{"compound": "Zr6FeTe2", "space_group": "P-62m", "method": "DFT (r2SCAN)", "calculated fundamental gap including spin–orbit effects [eV]": 0.00}
{"compound": "Ag0.25Cu1.75ZnSiS4", "space_group": "Pc", "system": "random alloy", "method": "hybrid DFT (HSE06)", "calculated fundamental gap including spin–orbit effects [eV]": 3.01, "calculated bandgap bowing coefficient b [eV]": 0.40}
{"compound": "Hf2AgAu", "space_group": "P4mm", "method": "DFT (r2SCAN)", "calculated fundamental gap including spin–orbit effects [eV]": 0.00}
{"compound": "AgAuSb4", "space_group": "P21/c", "method": "hybrid DFT (HSE06)", "calculated fundamental gap including spin–orbit effects [eV]": 0.00}
{"compound": "Li8CdTl3", "space_group": "Cm", "method": "DFT (r2SCAN)", "calculated fundamental gap including spin–orbit effects [eV]": 0.00}
{"compound": "Cd32SnSe23S8", "space_group": "Cm", "method": "HSEsol", "calculated fundamental gap including spin–orbit effects [eV]": 0.76, "mass density [g/cm^3]": 5.51, "decomposition energy ΔE_d (compound minus competing phases) [meV per atom]": 39}
{"compound": "BiScS2", "space_group": "P2/c", "method": "hybrid DFT (HSE06)", "calculated fundamental gap including spin–orbit effects [eV]": 0.00}
{"compound": "Ga12Al3BiP16", "space_group": "I-43m", "method": "r²SCANh", "calculated fundamental gap including spin–orbit effects [eV]": 0.99, "mass density [g/cm^3]": 4.02, "decomposition energy ΔE_d (compound minus competing phases) [meV per atom]": 70}
{"compound": "RuIr6Ga", "space_group": "P4/mmm", "method": "DFT (r2SCAN)", "calculated fundamental gap including spin–orbit effects [eV]": 0.00}
{"compound": "Ag2TeS", "space_group": "C2", "method": "hybrid DFT (HSE06)", "calculated fundamental gap including spin–orbit effects [eV]": 0.00}
{"compound": "Cs3RbPu2Br9", "space_group": "C2/m", "method": "r²SCAN+rVV10", "calculated fundamental gap including spin–orbit effects [eV]": 0.00}
{"compound": "Ti5ZnBi3", "space_group": "P63/mcm", "method": "DFT (r2SCAN)", "calculated fundamental gap including spin–orbit effects [eV]": 0.00}
{"compound": "BaHfIr", "space_group": "P4/nmm", "method": "DFT (r2SCAN)", "calculated fundamental gap including spin–orbit effects [eV]": 0.00}
{"compound": "Y2PtGeSi", "space_group": "C2/m", "method": "DFT (r2SCAN)", "calculated fundamental gap including spin–orbit effects [eV]": 0.00}
{"compound": "Zr6IrC4", "space_group": "Cmcm", "method": "DFT (r2SCAN)", "calculated fundamental gap including spin–orbit effects [eV]": 0.00}
{"compound": "Sc4GeTeSe2", "space_group": "P2/m", "method": "hybrid DFT (HSE06)", "calculated fundamental gap including spin–orbit effects [eV]": 0.00}
{"compound": "Pd15AgBi4", "space_group": "P4/mmm", "method": "DFT (r2SCAN)", "calculated fundamental gap including spin–orbit effects [eV]": 0.00}
{"compound": "HgSnSe", "space_group": "Cmme", "method": "hybrid DFT (HSE06)", "calculated fundamental gap including spin–orbit effects [eV]": 0.00}
{"compound": "La8CoRuIr2", "space_group": "P2/m", "method": "DFT (r2SCAN)", "calculated fundamental gap including spin–orbit effects [eV]": 0.00}
{"compound": "Sr3Ac2N4", "space_group": "C2/m", "method": "hybrid DFT (HSE06)", "calculated fundamental gap including spin–orbit effects [eV]": 0.00}
{"compound": "MgPt2In", "space_group": "Pmm2", "method": "DFT (r2SCAN)", "calculated fundamental gap including spin–orbit effects [eV]": 0.00}
{"compound": "Ni9Sn2Te", "space_group": "P4/mmm", "method": "DFT (r2SCAN)", "calculated fundamental gap including spin–orbit effects [eV]": 0.00}
{"compound": "Ca3Pt7Zn2", "space_group": "R-3m", "method": "DFT (r2SCAN)", "calculated fundamental gap including spin–orbit effects [eV]": 0.00}
{"compound": "Pd3Bi2Se", "space_group": "C2/c", "method": "hybrid DFT (HSE06)", "calculated fundamental gap including spin–orbit effects [eV]": 0.00}
{"compound": "Ti3MoIr", "space_group": "Cmcm", "method": "DFT (r2SCAN)", "calculated fundamental gap including spin–orbit effects [eV]": 0.00}
{"compound": "HgZn7Sb16F64", "space_group": "C2/m", "method": "hybrid DFT (HSE06)", "calculated fundamental gap including spin–orbit effects [eV]": 4.49}
{"compound": "Ca2Ir2O7", "space_group": "Fd-3m", "method": "DFT (r2SCAN)", "calculated fundamental gap including spin–orbit effects [eV]": 0.00}
{"compound": "Au4InSn12", "space_group": "Im-3", "method": "DFT (r2SCAN)", "calculated fundamental gap including spin–orbit effects [eV]": 0.00}
{"compound": "Y4Ir3", "space_group": "R-3m", "method": "DFT (r2SCAN)", "calculated fundamental gap including spin–orbit effects [eV]": 0.00}
{"compound": "Ba3Pd4Bi2As2", "space_group": "P-3m1", "method": "r²SCAN+rVV10", "calculated fundamental gap including spin–orbit effects [eV]": 0.00}
{"compound": "Ba3Al2SnGe", "space_group": "Imm2", "method": "DFT (r2SCAN)", "calculated fundamental gap including spin–orbit effects [eV]": 0.00}
{"compound": "antimony selenide (Sb2Se3)", "space_group": "Pnma", "experiment": "band gap = 1.15 eV", "method": "r²SCAN+rVV10", "calculated spin-orbit-corrected bandgap E_g [eV]": 1.05}